1. Sc8O5N (space group No. 123): GGA-PBEsol cell volume (Z = 1) 175.7 Å³, volume per atom 12.55 Å³
2. Dy2Ge2O7 (space group No. 227): r²SCAN unit cell volume 976.8 Å³, number of atoms in the cell 88
3. HgZn3Te4 (space group No. 160): PET-OMat-S (machine-learned potential) conventional cell volume (hexagonal axes) 751.5 Å³, number of formula units Z 3
4. Sc5SnS4 (space group I4/m): r²SCAN cell volume (20 atoms) 385.8 Å³
5. ZrTiV10 (space group No. 12): GGA-PBEsol unit cell volume 334.9 Å³, number of atoms in the cell 24
6. Hf3As2 (space group No. 62): r²SCAN unit cell volume 387.4 Å³, number of atoms in the cell 20, volume per atom 19.37 Å³
7. Y5CuGa4 (space group No. 123): PET-OMAD-S (machine-learned potential) conventional cell volume (Z = 1) 216.0 Å³
8. Pb4SSeTe2 (space group No. 65): GFN1-xTB (tight binding) unit-cell volume 443.0 Å³, number of atoms in the cell 16, volume per atom 27.69 Å³